| Formula | Space group | System | Functional | Remark | Result |
|---|---|---|---|---|---|
| SiTe | Cmc2₁, #36 | 300 K | r²SCAN+rVV10 | - | lattice thermal conductivity 9.2 W/m-K; isotopically pure lattice thermal conductivity 9.7 W/m-K; phonon thermal conductivity κph in grains of size 100 nm 6.4 W/m-K; lattice thermal diffusivity 7.2 mm²/s; isochoric heat capacity per unit volume 1.29 MJ/(m³ K); Cv-weighted anharmonic phonon linewidth as % of frequency 0.79 |
| CdCsSe₃Y | Cmcm, #63 | v_{Cd} | r²SCAN+rVV10 with HSE06 band edges | further charges may be stable | number of unpaired electrons (q = +2) 0.00; number of unpaired electrons (q = 0) 0.00; number of unpaired electrons (q = -1) 1; number of unpaired electrons (q = -2) 0.00 |
| C10H2F4 | P21/c | - | r²SCAN+rVV10 | - | elastic stiffness C44 9.5 GPa; elastic stiffness C55 11.3 GPa; elastic stiffness C66 4.2 GPa; elastic stiffness C15 -8.6 GPa; elastic stiffness C25 2.9 GPa; elastic stiffness C35 -3.5 GPa |
| AlGaMg₃N₄ | Cc, #9 | v_{Ga}[0], supercell of 36 atoms | BEEF-vdW | doubtful | total spin moment ms of the cell 2.927 μB |
| IrNbNi₂ | Pmmn, #59 | - | DFT-r2SCAN | - | (ρλ)_max (worst transport axis) 26.6 ×10⁻¹⁶ Ω m² |
| tetragonal AgInS₂ (110)/tetragonal InGaP₂ (112) [zincblende (110)] stack, lattice match 2 | - | - | r²SCAN+rVV10 with dielectric-dependent hybrid r²SCAN band edges | not checked against measurements | band offset VBM(AgInS₂) − VBM(InGaP₂) -0.60 eV; band offset CBM(AgInS₂) − CBM(InGaP₂) -0.74 eV |
| NaI·2H₂O | P1̄, #2 | - | r²SCAN and r²SCAN+rVV10 | - | highest polar LO phonon frequency 3657 cm^-1 |
| AuPd₄ | Immm, #71 | - | DFT-r2SCAN | - | shear modulus 44 GPa |
| AlInTe₃ | Cc, #9 | v_{In} | r²SCAN+rVV10 with HSE06 band edges | - | number of unpaired electrons (q = 0) 1; number of unpaired electrons (q = -1) 0.00; number of unpaired electrons (q = -2) 1; number of unpaired electrons (q = -3) 0.00 |
| β-Ga2O3 | C2/m | F on O's site next to Zn on Ga's site | DFT-HSE06 | - | pairing energy (energy released on pairing) for (F_{O}-Zn_{Ga})[+1] from F_{O}[+1] + Zn_{Ga}[0] 0.44 eV; pairing energy (energy released on pairing) for (F_{O}-Zn_{Ga})[0] from F_{O}[+1] + Zn_{Ga}[−1] 0.88 eV |
| CTi₂Zn | R3̄m, #166 | - | DFT-r2SCAN | - | Fermi-level DOS projected onto Ti 3d orbitals (per eV per Ti atom) 0.75; Fermi-level DOS projected onto Zn 3d orbitals (per eV per Zn atom) 0.008; Fermi-level DOS projected onto C 2p orbitals (per eV per C atom) 0.10 |
| MnSc₄Zn₃ | P4/mmm, #123 | - | DFT-r2SCAN | - | bare plasma frequency ωpl 3.86 eV; square root of the mean-square Fermi velocity 3.43 ×10⁵ m/s; interconnect figure of merit ρλ 13.0 ×10⁻¹⁶ Ω m²; smallest principal plasma frequency 3.20 eV; highest plasma frequency ωp in any direction 4.16 eV; ρλ product along the best axis 11.1 ×10⁻¹⁶ Ω m² |
| CeEuNi2Sn4 | Amm2 | - | DFT-r2SCAN | - | Fermi-level DOS projected onto Ce 5d orbitals (per eV per Ce atom) 0.59; Fermi-level DOS projected onto Ce 4f orbitals (per eV per Ce atom) 0.51; Fermi-level DOS projected onto Eu 5d orbitals (per eV per Eu atom) 0.38; Fermi-level DOS projected onto Eu 4f orbitals (per eV per Eu atom) 0.81; Fermi-level DOS projected onto Ni 3d orbitals (per eV per Ni atom) 0.52; Fermi-level DOS projected onto Sn 5s orbitals (per eV per Sn atom) 0.048 |
| Sr2BN2F | Pnma | C on N's site, site 4c at 0.15 0.25 0.93, in the growth that favours it most | r²SCAN with HSE06 band edges | - | charge-state +1 formation energy (EF at the VB maximum) 1.01 eV; charge-state 0 formation energy (EF at the VB maximum) 1.61 eV; charge-state -1 formation energy (EF at the VB maximum) 3.27 eV |
| GaInO₄Zn | P2/m, #10 | Mg_{Zn}–N_{O}, chemically ordered alloy | DFT-HSE06 | shallow levels aren't counted | lowest stable charge state -1 e |
| Ca₄O₂₀Si₄Ti₃Zr | P1̄, #2 | (011̄) slab, top layer O, then O and Ca₂Si₂O₂, from the bulk band edges | DFT-HSE06 | - | surface ionization energy 8.8 eV |